First-principles data

Crystal	Space group	System	Theory	Result
Cs3(B12H12)Br	R-3m	(01-12) surface, ending in half a plane of Cs over 2 H, from the bulk band edges	DFT-r2SCAN	surface electron affinity (EA) 0.2 eV
Ba4Ir3TaO12	R-3m, #166	at T = 600 K	DFT-r2SCAN	cubic-to-harmonic force ratio in percent at classical thermal displacements 21; four-phonon percentage of the total scattering rate of heat-carrying phonons 16; tunnelling contribution as a percentage of thermal conductivity 23
PdGaSb	P4_2/mmc, #131	-	DFT-r2SCAN	Pd 4d orbital occupancy per atom 9.3; E_F-referenced center of mass of the occupied Pd 4d partial DOS -3.94 eV; Ga 4s orbital occupancy per atom 1.3; E_F-referenced center of mass of the occupied Ga 4s partial DOS -6.10 eV; Ga 4p orbital occupancy per atom 1.9; E_F-referenced center of mass of the occupied Ga 4p partial DOS -3.84 eV
Mn2(PO4)3	R-3	-	r2SCAN+U	ΔH_f -2.1 eV atom⁻¹
MgInAlTe4	I-4, #82	-	DFT-r2SCAN	modulus of elasticity in shear 15 GPa; elastic modulus (E) 39 GPa
KMnVTe3	P2_1/m, #11	-	DFT-HSE06	theoretical minimum direct band gap 0.29 eV; theoretical band gap in the presence of spin-orbit coupling 0.28 eV
MoTe2	P-6m2, #187	Re-on-Mo substitution, Wyckoff position 2h (1/3, 2/3, 0.32)	r2SCAN+rVV10 with HSE06 band edges	charge-state transition level (1+/0) referenced to the VBM 0.83 eV; charge-state transition level (1+/0) under the CBM 0.44 eV; charge-state transition level (0/1-) referenced to the VBM 1.23 eV; charge-state transition level (0/1-) under the CBM 0.05 eV
ScMgB	R-3m	-	DFT-r2SCAN	interband imaginary permittivity ε″ at 3 eV 6.7; interband imaginary permittivity ε″ at 5 eV 5.5